DFT results

- lithium niobate-type MgO$_{3}$Ti: PBEsol unit-cell volume (hexagonal axes) 304.7 Å³, number of atoms in the cell 30
- Al$_{3}$C$_{4}$Nb (Cmmm): PET-OMat-S (machine-learned potential) unit cell volume (16 atoms) 163.8 Å³
- Ba2SrAg (R3m): r2SCAN unit cell volume (hexagonal axes, 12 atoms) 635.0 Å³
- AsGaScV (Pmn2$_{1}$): PBEsol volume of the conventional unit cell (Z = 2) 129.0 Å³
- GeMgSm (I4/mmm): r2SCAN volume of the unit cell 278.5 Å³, number of atoms in the cell 12
- Cl$_{12}$HfMo$_{6}$S$_{14}$ (C2/m): r²SCAN+D4 unit cell volume 1576 Å³, number of formula units Z 2
- ordered ZrIn$_{0.8}$Al$_{0.2}$ (P4/mmm): r2SCAN unit-cell volume 214.1 Å³, number of atoms in the cell 10
- Ge$_{2}$N$_{4}$Si (Pm): MACE-MPA-0 (machine-learned potential) volume of the conventional unit cell (14 atoms) 167.1 Å³, volume per atom 11.93 Å³
- CuO$_{8}$P$_{2}$Sb (P2$_{1}$/m): r2SCAN unit cell volume (24 atoms) 295.2 Å³
- alpha-Al$_{2}$BaGe$_{2}$: r2SCAN unit cell volume (Z = 4) 482.2 Å³, volume per atom 24.11 Å³
- AsPRu (P2$_{1}$/c): r2SCAN unit cell volume (Z = 4) 188.2 Å³
- Ta2CO7 (P-1): r²SCAN+rVV10 unit cell volume (Z = 8) 976.0 Å³, volume per atom 12.20 Å³
- K2EuGeSe5 (P21/c): r²SCANh unit-cell volume 1057 Å³, number of formula units Z 4
- InGaAl4Bi4P2 (Cm): r2SCAN volume of the unit cell 687.4 Å³, number of formula units Z 2
- ZrTaV2Ge2 (P4mm): PBEsol cell volume (6 atoms) 94.10 Å³, volume per atom 15.68 Å³
- CoTa (Pm$\bar{3}$m): r2SCAN cell volume 28.96 Å³, number of formula units Z 1, volume per atom 14.48 Å³